Computed values

At the PBEsol level, BaSrCa2Pt (space group P4/mmm) shows a unit cell volume of 193.3 Å³ and a number of atoms in the cell of 5. According to LDA, CdAlBiS (space group R3m) has a unit cell volume (hexagonal axes, 12 atoms) of 325.8 Å³. At the r2SCAN+rVV10 level, triclinic C₁₅H₁₂N₂O (space group No. 2) shows a unit cell volume of 565.2 Å³, a number of formula units Z of 2 and a volume per atom of 9.420 Å³. At the r2SCAN level, AcNpO4 (space group C2/c) shows a unit cell volume of 377.0 Å³ and a number of atoms in the cell of 24. At the HSE06 level, zircon-type ScVO4 (space group I41/amd) shows a unit cell volume of 279.9 Å³ and a number of formula units Z of 4. According to PBEsol, orthorhombic Co1 Hf1 Si1 (space group No. 62) has a unit cell volume (Z = 4) of 168.3 Å³. According to r2SCAN, orthorhombic B2 Pd3 (space group No. 58) has a unit cell volume (Z = 12) of 726.0 Å³. According to r2SCAN, β-Li₂Te₂O₅ has a unit cell volume (72 atoms) of 1038 Å³. According to PET-OMAD-S (machine-learned potential), rhombohedral Au1 Pd3 Sn6 (space group No. 166) has a unit cell volume (hexagonal axes) of 651.7 Å³ and a number of formula units Z of 3. At the rev-vdW-DF2 level, rhombohedral Ga1 O3 Sc1 (space group No. 160) shows a unit cell volume (hexagonal axes, Z = 3) of 177.4 Å³. According to PBEsol, triclinic Al1 Ba2 Ga3 O8 (space group No. 1) has a unit cell volume of 216.1 Å³ and a number of formula units Z of 1. According to r2SCAN, cubic Pt1 Zn7 (space group No. 225) has a unit cell volume of 447.4 Å³ and a number of atoms in the cell of 32. According to SCAN, B1 NaF has a unit cell volume of 93.76 Å³ and a number of formula units Z of 4. At the r2SCAN level, triclinic Al1 As2 K1 O7 (space group No. 2) shows a unit cell volume of 295.5 Å³ and a number of formula units Z of 2. According to r2SCAN, triclinic Ba1 O12 Sc2 Se4 (space group No. 2) has a unit cell volume (19 atoms) of 301.7 Å³. At the PBEsol level, monoclinic Rh1 Ru5 (space group No. 8) shows a unit cell volume of 160.1 Å³ and a number of atoms in the cell of 12. At the r2SCAN level, tetragonal Cd1 F2 Pb2 S2 (space group No. 137) shows a unit cell volume (Z = 2) of 290.8 Å³ and a volume per atom of 20.77 Å³. At the r2SCAN level, tetragonal Ag1 As1 In2 Se2 (space group No. 119) shows a unit cell volume of 339.0 Å³ and a number of atoms in the cell of 12. According to r2SCAN+rVV10, orthorhombic Cu2 In1 S4 Sb1 (space group No. 36) has a unit cell volume of 682.9 Å³ and a number of formula units Z of 4. According to PET-OMat-S (machine-learned potential), Y2Sc3AlN6 (space group P3m1) has a unit cell volume of 144.7 Å³, a number of formula units Z of 1 and a volume per atom of 12.06 Å³. According to r2SCAN, tetragonal O2 Te1 Y2 (space group No. 139) has a unit cell volume (10 atoms) of 191.2 Å³. According to SevenNet-0+D3(BJ) (machine-learned potential), nantokite (CuCl) has a unit cell volume of 152.1 Å³ and a number of formula units Z of 4. At the r2SCAN level, tetragonal B1 Cu2 Ga1 Se4 (space group No. 82) shows a unit cell volume (16 atoms) of 308.6 Å³. According to r2SCAN, monoclinic Fe1 Sb1 Te1 (space group No. 14) has a unit cell volume (12 atoms) of 256.3 Å³.